First-principles data

[DFT-HSE06] Li2TiSe2 (lithium titanium selenide) [P-3m1, trigonal]: theoretical smallest direct gap = 2.41 eV
[r²SCAN+U] Li3Fe2InO6 (lithium iron indium oxide) [C2/m, monoclinic]: theoretical smallest direct gap = 2.46 eV
[DFT-HSE06] LiBiBeO3 (lithium bismuth beryllium oxide) [P-1, triclinic]: theoretical smallest direct gap = 4.61 eV
[DFT-HSE06] SnTe [R3m]: theoretical smallest direct gap = 0.34 eV; vs measured: SnTe (NaCl type, Fm-3m): band gap = 0.18 eV (300 K)
[DFT-HSE06] GaCsS2-mC16: theoretical smallest direct gap = 4.31 eV
[DFT-HSE06] RhI2Cl [C2/m, monoclinic]: theoretical smallest direct gap = 2.13 eV
[DFT-r2SCAN] Sr4FeSe5 (strontium iron selenide) [C2/m, monoclinic]: theoretical smallest direct gap = 0.20 eV
[DFT-HSE06] CsAgBr2 (cesium silver bromide) [Cmcm, orthorhombic]: theoretical smallest direct gap = 3.78 eV
[DFT-r2SCAN] InTiO3 (indium titanium oxide) [P-31m, trigonal]: theoretical smallest direct gap = 3.05 eV
[DFT-HSE06] PSBr3 [Pnma, orthorhombic]: theoretical smallest direct gap = 3.28 eV
[DFT-HSE06] LuCuSe2 [P2/m]: theoretical smallest direct gap = 2.01 eV
[DFT-HSE06] BiNa6H2Cl [Pmn2_1, orthorhombic]: theoretical smallest direct gap = 1.95 eV
[DFT-HSE06] PbGeTeO6 [P312]: theoretical smallest direct gap = 3.83 eV
[optB86b-vdW] Sn3Se2I2 [R-3m, rhombohedral]: theoretical smallest direct gap = 0.31 eV
[DFT-HSE06] Li2ZnO2 (lithium zinc oxide) [Cc, monoclinic]: theoretical smallest direct gap = 4.35 eV
[DFT-HSE06] TlScSe2 [R-3m]: theoretical smallest direct gap = 1.94 eV, theoretical band-gap energy (incl. SOC) = 0.88 eV